Calculated properties

1. ZnBe3Te4 [P-43m], Te-on-Zn antisite: hybrid DFT (HSE06) (remark: further charges may be stable) double donor level (+2/+1) above E_v 0.37 eV, double donor level (+2/+1) below E_c 2.34 eV, donor level (+1/0) above E_v 0.69 eV, donor ionization energy (+1/0) 2.03 eV, transition level (0/-2) above E_v 1.75 eV, transition level (0/-2) below E_c 0.96 eV
2. La6Se5 [C2/m]: r2SCAN+rVV10 ρλ figure of merit along the worst transport axis 38.2 ×10⁻¹⁶ Ω m²